According to r2SCAN, MoCrPt6 (P4/mmm) has an interband imaginary permittivity ε″ at 0.5 eV of 96, an interband imaginary permittivity ε″ at 0.75 eV of 114, an interband imaginary permittivity ε″ at 1 eV of 67, an interband imaginary permittivity ε″ at 1.25 eV of 47, an interband imaginary permittivity ε″ at 1.5 eV of 38 and an interband imaginary permittivity ε″ at 2 eV of 30.